Computed values

At the HSE06 level, Cu vacancy in CuPt2S4 (P2/m) shows a transition level ε(0/1-) measured from the VBM of 0.03 eV and a transition level ε(0/1-) measured down from the CBM of 0.87 eV.

According to HSE06, Ca_Zr–Mg_Zr in monoclinic zirconium dioxide (P2₁/c) (remark: the host may rearrange around Ca_Zr–Mg_Zr(0); the host may rearrange around Ca_Zr–Mg_Zr(-1)) has a transition level ε(0/1-) measured from the VBM of 1.28 eV and a transition level ε(0/1-) measured down from the CBM of 3.93 eV.

At the HSE06 level, O on N's site in β-Ge3N4 (P63/m) (site 2c at 1/3 2/3 0.25) shows a transition level ε(1+/1-) measured from the VBM of 3.05 eV and a transition level ε(1+/1-) measured down from the CBM of 0.65 eV.

According to r²SCAN with HSE06 band edges, interstitial Ca in CaCo2O4 (Pnma) (remark: further charges may be stable) has a transition level ε(2+/1+) measured from the VBM of 1.61 eV and a transition level ε(2+/1+) measured down from the CBM of 1.95 eV.

According to HSE06, interstitial H in Zn4P6ON12 (I-43m) has a transition level ε(1+/1-) measured from the VBM of 3.18 eV and a transition level ε(1+/1-) measured down from the CBM of 1.46 eV.

According to HSE06, Be_Al–O_As in B3 aluminum arsenide (remark: the host may rearrange around Be_Al–O_As(-2); at or just beyond a band edge in HSE06) has a transition level ε(0/2-) measured from the VBM of 2.11 eV and a transition level ε(0/2-) measured down from the CBM of -0.02 eV.

According to r²SCAN+rVV10 with HSE06 band edges, a F_S center in SnCdAg₂Se₂S₂ (Fmm2) has a transition level ε(1+/1-) measured from the VBM of 0.70 eV and a transition level ε(1+/1-) measured down from the CBM of 0.20 eV.

According to PBE0, C on N's site next to S on N's site in wurtzite AlN (P63mc) has a transition level ε(2+/1+) measured from the VBM of 0.77 eV and a transition level ε(1+/0) measured from the VBM of 1.72 eV.

At the r²SCAN with HSE06 band edges level, a Eu_Cd center in chalcopyrite cadmium silicon arsenide (I4̄2d) shows a transition level ε(1+/0) measured from the VBM of 0.36 eV and a transition level ε(1+/0) measured down from the CBM of 1.07 eV.

According to r²SCAN with HSE06 band edges, Bi vacancy in Bi3Al5O12 (Ia-3d) (remark: further charges may be stable) has a transition level ε(2-/3-) measured from the VBM of 0.93 eV and a transition level ε(2-/3-) measured down from the CBM of 3.44 eV.

At the HSE06 level, a Mg_Y center in Ag₅YSr₂S₆ (C2/m) shows a transition level ε(0/1-) measured from the VBM of 0.06 eV and a transition level ε(0/1-) measured down from the CBM of 2.23 eV.

According to HSE06, a Seᵢ center in YSbSe₃ (P2₁/m) (remark: further charges may be stable) has a transition level ε(0/2-) measured from the VBM of 0.81 eV and a transition level ε(0/2-) measured down from the CBM of 0.53 eV.

According to r²SCAN with HSE06 band edges, a Zr_Sc center in HfScCuSe₄ (Imma) (remark: further charges may be stable) has a transition level ε(1+/0) measured from the VBM of 0.58 eV and a transition level ε(1+/0) measured down from the CBM of 0.01 eV.

According to PBE0, F_O–La_Hf in ferroelectric orthorhombic hafnia has a transition level ε(1+/0) measured from the VBM of 0.98 eV and a transition level ε(0/2-) measured from the VBM of 5.93 eV.

According to r²SCAN with HSE06 band edges, Sr on Ag's site in Ag2CdZn3Ga2S8 (P1) (site 1a at 0.49 0.32 0.52) has a transition level ε(1+/0) measured from the VBM of 2.63 eV and a transition level ε(1+/0) measured down from the CBM of 0.04 eV.

At the HSE06 level, a V_Na center in SmNaSe₂ (R3̄m) (remark: further charges may be stable; 4f levels left out) shows a transition level ε(1+/1-) measured from the VBM of 0.12 eV and a transition level ε(1+/1-) measured down from the CBM of 2.42 eV.

According to r²SCAN with HSE06 band edges, vanadium on the Ru site in Al₂Ru₃Si₃ (P1̄) (site 2i at 0.04 0.29 0.42) (remark: further charges may be stable) has a transition level ε(2-/3-) measured from the VBM of 0.32 eV and a transition level ε(2-/3-) measured down from the CBM of 0.28 eV.

At the r²SCAN with HSE06 band edges level, Si on Mg's site in MgSiP2 (Pna21) (remark: further charges may be stable) shows a transition level ε(2+/1+) measured from the VBM of 1.30 eV, a transition level ε(2+/1+) measured down from the CBM of 1.25 eV, a transition level ε(1+/0) measured from the VBM of 1.64 eV and a transition level ε(1+/0) measured down from the CBM of 0.91 eV.

According to PBE0, Ge on La's site next to a vacancy of La in hexagonal La2O3 (P-3m1) (remark: the host may rearrange around Ge_La–v_La(+1); the host may rearrange around Ge_La–v_La(0); Ge_La–v_La can rearrange into a lower defect) has a transition level ε(1+/0) measured from the VBM of 1.65 eV.

At the HSE06 level, a Mg_Ge center in magnesium germanium arsenide (I4̄2d) (remark: further charges may be stable) shows a transition level ε(1-/2-) measured from the VBM of 0.45 eV and a transition level ε(1-/2-) measured down from the CBM of 1.08 eV.

According to r²SCAN, a C_O center in alpha-quartz silica (P3₂21) has a transition level ε(2+/0) measured from the VBM of 0.99 eV, a transition level ε(0/1-) measured from the VBM of 4.23 eV and a transition level ε(1-/2-) measured from the VBM of 4.89 eV.

According to r²SCAN+rVV10 with HSE06 band edges, a Sb_Te center in NiAs-type magnesium telluride has a transition level ε(2+/1+) measured from the VBM of 0.07 eV, a transition level ε(2+/1+) measured down from the CBM of 1.44 eV, a transition level ε(0/1-) measured from the VBM of 0.54 eV and a transition level ε(0/1-) measured down from the CBM of 0.97 eV.

At the HSE06 level, an O_S center in triclinic niobium trisulfide (site 2i at 0.38 0.38 0.19) shows a transition level ε(2+/1+) measured from the VBM of 0.20 eV, a transition level ε(2+/1+) measured down from the CBM of 0.89 eV, a transition level ε(1+/0) measured from the VBM of 0.56 eV, a transition level ε(1+/0) measured down from the CBM of 0.54 eV, a transition level ε(0/1-) measured from the VBM of 0.88 eV and a transition level ε(0/1-) measured down from the CBM of 0.21 eV.

At the HSE06 level, C on O's site in BaSb2O6 (P-31m) (remark: further charges may be stable) shows a transition level ε(1-/2-) measured from the VBM of 4.20 eV and a transition level ε(1-/2-) measured down from the CBM of 0.63 eV.

At the r²SCAN with HSE06 band edges level, a V_Si center in FeSi₄As₄ (P1) (site 1a at 0.24 0.35 0.44) (remark: further charges may be stable) shows a transition level ε(2-/3-) measured from the VBM of 1.52 eV and a transition level ε(2-/3-) measured down from the CBM of 0.23 eV.

According to HSE06, interstitial P in BaMg2P2 (P-3m1) (remark: further charges may be stable) has a transition level ε(3+/1+) measured from the VBM of 0.52 eV, a transition level ε(3+/1+) measured down from the CBM of 1.27 eV, a transition level ε(1+/1-) measured from the VBM of 1.14 eV and a transition level ε(1+/1-) measured down from the CBM of 0.64 eV.

At the DD-RSH-CAM level, a C_P center in Zn₂NaRbP₂ (P3̄m1) shows a transition level ε(0/1-) measured from the VBM of 0.68 eV and a transition level ε(0/1-) measured down from the CBM of 1.14 eV.

According to r²SCAN+rVV10 with HSE06 band edges, a S_O center in C₉H₇NO₄Zn (C2/c) (site 8f at 0.21 0.01 0.3) has a transition level ε(1+/0) measured from the VBM of 0.92 eV and a transition level ε(1+/0) measured down from the CBM of 3.78 eV.

At the PBE0 level, F_O–Hᵢ in monoclinic gallium(III) oxide shows a transition level ε(2+/0) measured from the VBM of 4.23 eV.

At the HSE06 level, a V_Al center in BABF (P6̄2c) (remark: further charges may be stable) shows a transition level ε(2+/1+) measured from the VBM of 0.77 eV, a transition level ε(2+/1+) measured down from the CBM of 7.54 eV, a transition level ε(1+/0) measured from the VBM of 1.06 eV, a transition level ε(1+/0) measured down from the CBM of 7.24 eV, a transition level ε(0/2-) measured from the VBM of 2.38 eV and a transition level ε(0/2-) measured down from the CBM of 5.92 eV.

At the r²SCAN+rVV10 with HSE06 band edges level, As vacancy in BaAsSe3 (P21/c) (remark: further charges may be stable) shows a transition level ε(1+/1-) measured from the VBM of 1.42 eV and a transition level ε(1+/1-) measured down from the CBM of 1.00 eV.

At the HSE06 level, a Hᵢ center in wurtzite beryllium telluride shows a transition level ε(1+/1-) measured from the VBM of 0.67 eV and a transition level ε(1+/1-) measured down from the CBM of 2.25 eV.